crystal	space group	method	50 K vibrational entropy [J/(mol K)]	100 K vibrational entropy [J/(mol K)]	200 K vibrational entropy [J/(mol K)]	298 K vibrational entropy [J/(mol K)]	600 K vibrational entropy [J/(mol K)]	1000 K vibrational entropy [J/(mol K)]
Ti<sub>6</sub>Ge<sub>5</sub>	Ibam	DFT-r2SCAN	18	84	216	312	495	632
NbBa<sub>2</sub>TlO<sub>6</sub>	I4/m	DFT-r2SCAN	30	91	196	275	433	557
Na(CH<sub>4</sub>ON<sub>2</sub>)Cl·H<sub>2</sub>O	C2	r2SCAN+rVV10	25	70	147	208	344	467
Cu<sub>2</sub>SiSe<sub>3</sub>	Cc	DFT-r2SCAN	27.6	76.8	154.8	208.2	308.4	384.0
La2Co2AlC	Immm	DFT-r2SCAN	24.0	69.6	141.6	192.0	289.2	363.6
CrSBr (chromium thiobromide)	Pmmn	r2SCAN+rVV10	9.6	28.2	62.7	88.5	138.0	175.5
Fe<sub>2</sub>K<sub>4</sub>O<sub>5</sub>	P2<sub>1</sub>/c	r2SCAN+U	25	87	204	290	464	601
tetragonal palladium difluoride (PdF2)	-	DFT-r2SCAN	7.2	24.3	56.7	81.6	130.5	167.7